DFT results

CaAg2PbSSe3 in P1 by MACE-MPA-0 (machine-learned potential) => formation enthalpy -0.57 eV atom⁻¹
tetragonal scheelite BVO, V 2p3/2 level by DFT-HSE06 => VBM-referenced binding energy (BE) 514.37 eV
NaBa2Fe2N3 in C2/c by DFT-HSE06 => calculated band gap Eg 1.53 eV
Fe2Co3Al in P-3m1, double counting: fixed, bands: r2scan, kelvin: 600 by r2SCAN+DMFT at 600 K with a fixed double counting => magnetic-ion share of the DMFT DOS at the gap edge where that share is smaller (0 if gapless or if a wide band sets the gap) 0.00 %
BeZnPbSiAs4 in I-4 by MACE-MPA-0 (machine-learned potential) => second-order elastic constant C44 29.19 GPa, Poisson's ratio (Voigt–Reuss–Hill average) 0.334, longitudinal sound velocity vl (polycrystalline) 4.177 km/s, speed of sound (shear waves, polycrystal) 2.088 km/s, Debye characteristic temperature from elastic data 244.9 K
Rh3CuB2 in Ibam by DFT-r2SCAN => ρ × λ (worst axis) 13.7 ×10⁻¹⁶ Ω m²
CuH10As4O16 in P-1 by r2SCAN+U+rVV10 => electric field gradient Vzz at Cu -17.4 ×10²¹ V/m², EFG asymmetry parameter η at the Cu site 0.18, magnitude of e²qQ/h at the Cu site 92.8 MHz, highest NQR transition frequency for Cu 46.7 MHz
Sr3GaRhO6 in R-3c by DFT-r2SCAN => static εr 13.4